| formula | method | remark | result |
|---|---|---|---|
| film of largely disordered Cd on a-ZrO2, with 2 O/nm² at the interface | r2SCAN meta-GGA | a learned potential made the glass; this method failed its lab check | effective work function 4.428 eV |
| film of Ru3Cr on a-ZrO2 | r2SCAN meta-GGA | a learned potential made the glass; this method failed a lab check: effective work function on HfO₂ | effective work function 4.330 eV |
| film of largely disordered CrHf on a-HfSiO4, with 7 O/nm² at the interface | r2SCAN meta-GGA | a learned potential made the glass; this method failed its lab check | effective work function 3.941 eV |
| film of AlLu on a-Al2O3 | r2SCAN meta-GGA | a learned potential made the glass; this method failed a lab check: effective work function on HfO₂ | effective work function 3.54 eV |
| Sr3Al on amorphous Al2O3 | r2SCAN meta-GGA | a learned potential made the glass; this method failed a lab check: effective work function on HfO₂ | effective work function 3.256 eV |
| Pt3Lu on amorphous HfO2 | r2SCAN meta-GGA | a learned potential made the glass; this method failed a lab check: effective work function on HfO₂ | effective work function 4.598 eV |
| film of Ru3Tc on a-ZrO2 | r2SCAN meta-GGA | a learned potential made the glass; this method failed a lab check: effective work function on HfO₂ | effective work function 4.37 eV |
| Ta3Zn on amorphous HfO2 | r2SCAN meta-GGA | a learned potential made the glass; this method failed a lab check: effective work function on HfO₂ | effective work function 3.825 eV |
| film of crystalline Mo3TaC4 on a-ZrO2, with 7 O/nm² at the interface | r2SCAN meta-GGA | a learned potential made the glass; this method failed its lab check | effective work function 4.390 eV |
| Ti3Mg on amorphous SiO2 | r2SCAN meta-GGA | a learned potential made the glass | effective work function 3.38 eV; work function of the parted electrode 3.35 eV; unrelaxed work of separation 1.87 J/m² |
| film of Ti3Mn on a-ZrO2 | r2SCAN meta-GGA | a learned potential made the glass; this method failed a lab check: effective work function on HfO₂ | effective work function 3.79 eV |
| film of GaSc on a-HfO2 | r2SCAN meta-GGA | a learned potential made the glass; this method failed a lab check: effective work function on HfO₂ | effective work function 3.29 eV |
| Pt3Pd on amorphous SiO2 | r2SCAN meta-GGA | a learned potential made the glass | effective work function 5.03 eV; work function of the parted electrode 5.08 eV; unrelaxed work of separation 0.467 J/m² |
| film of crystalline AlTi on a-HfO2 | r2SCAN meta-GGA | a learned potential made the glass; this method failed its lab check | effective work function 3.766 eV |
| film of crystalline Mo3WC4 on a-Al2O3, with 4.5 O/nm² at the interface | r2SCAN meta-GGA | a learned potential made the glass; this method failed its lab check | effective work function 4.457 eV |
| film of crystalline TiC on a-Al2O3, with 4.5 O/nm² at the interface | r2SCAN meta-GGA | a learned potential made the glass; this method failed its lab check | effective work function 3.480 eV |
| Pb3Ni on amorphous Al2O3 | r2SCAN meta-GGA | a learned potential made the glass; this method failed a lab check: effective work function on HfO₂ | effective work function 4.11 eV |
| film of Zn3V on a-SiO2 | r2SCAN meta-GGA | a learned potential made the glass | effective work function 4.03 eV; work function of the parted electrode 4.32 eV; unrelaxed work of separation 0.175 J/m² |
| film of IrNi on a-ZrO2 | r2SCAN meta-GGA | a learned potential made the glass; this method failed a lab check: effective work function on HfO₂ | effective work function 4.654 eV |
| Al3Ta on amorphous HfO2 | r2SCAN meta-GGA | a learned potential made the glass; this method failed a lab check: effective work function on HfO₂ | effective work function 3.571 eV |
| film of W3Tl on a-HfO2 | r2SCAN meta-GGA | a learned potential made the glass; this method failed a lab check: effective work function on HfO₂ | effective work function 4.210 eV |
| film of crystalline TiWN2 on a-ZrO2, with 7 O/nm² at the interface | r2SCAN meta-GGA | a learned potential made the glass; this method failed its lab check | effective work function 5.260 eV |